Computed values

Compound  Space group  System  Theory  Result  experimental value
hexagonal Al₆FeGa₂  P6̄2m, hexagonal  -  r2SCAN  energy above hull 57 meV/atom; cohesive energy 3.59 eV/atom; states at Fermi level 0.23 per eV per atom; unenhanced Sommerfeld coefficient 4.86 mJ/(mol K²); density 4.27 g/cm³  -
monoclinic Au₃Ba₆Rh  P2₁/c, monoclinic  -  r2SCAN  energy above hull 18 meV/atom; cohesive energy 3.34 eV/atom; states at Fermi level 0.65 per eV per atom; unenhanced Sommerfeld coefficient 15.3 mJ/(mol K²); density 6.35 g/cm³; formation energy with spin-orbit coupling -0.539 eV/atom  -
A15 Zr3Au  Pm-3n  -  PBEsol  lowest optical phonon at the zone centre (negative if imaginary) 88.84 cm⁻¹; mean linear thermal expansion coefficient at 300 K 8.741 10⁻⁶/K; mean Grüneisen parameter at 300 K 1.671; heat capacity at constant pressure at 300 K 100.28 J/(mol K); entropy at 298.15 K 156.68 J/(mol K)  -
trigonal Se₃Ti₂  P3̄1c, trigonal  -  r2SCAN  energy above hull 2 meV/atom; cohesive energy 4.75 eV/atom; states at Fermi level 0.32 per eV per atom; unenhanced Sommerfeld coefficient 3.75 mJ/(mol K²); density 5.38 g/cm³  -
tetragonal BaPdSi₃  I4mm, tetragonal  -  r2SCAN  energy above hull 28 meV/atom; cohesive energy 4.53 eV/atom; states at Fermi level 0.35 per eV per atom; unenhanced Sommerfeld coefficient 4.10 mJ/(mol K²); density 5.46 g/cm³  -
rhombohedral Ni₃Se₄  R3̄m, rhombohedral  -  PBEsol+DMFT  electronic heat capacity coefficient γ 8.813 mJ/(mol K²)  -
trigonal Mo₂N₄TiV  P3m1, trigonal  (112̄0) surface plane, 4.2 Å film  PBEsol+DMFT  electronic heat capacity coefficient γ 10.504 mJ/(mol K²)  -
hexagonal AsC₂GaV₄  P6̄m2, hexagonal  -  PBEsol+DMFT  electronic heat capacity coefficient γ 12.208 mJ/(mol K²)  -
tetragonal In₄Sr₃Y  P4/mmm, tetragonal  -  r2SCAN  energy above hull 22 meV/atom; cohesive energy 2.94 eV/atom; states at Fermi level 0.55 per eV per atom; unenhanced Sommerfeld coefficient 10.40 mJ/(mol K²); density 5.35 g/cm³  -
AlCV₂ MAX phase  P6₃/mmc, hexagonal  -  r2SCAN, quasi-harmonic to first order, at constant pressure, with the electrons' part, if any  heat capacity at constant pressure at 300 K by r2SCAN 78.0 J/(mol K)  -
tetragonal CoFe₃  I4/mmm, tetragonal  -  r2SCAN  energy above hull 11 meV/atom; cohesive energy 4.80 eV/atom; states at Fermi level 0.35 per eV per atom; unenhanced Sommerfeld coefficient 3.28 mJ/(mol K²); density 8.21 g/cm³  -
cubic PdSbSe  P2₁3, cubic  -  r2SCAN  energy above hull 0.0 meV/atom; cohesive energy 3.50 eV/atom; states at Fermi level 0.42 per eV per atom; unenhanced Sommerfeld coefficient 2.97 mJ/(mol K²); density 7.82 g/cm³; formation energy with spin-orbit coupling -0.437 eV/atom  density = 8.09 g/cm³ (milotaite, calculated from X-ray cell)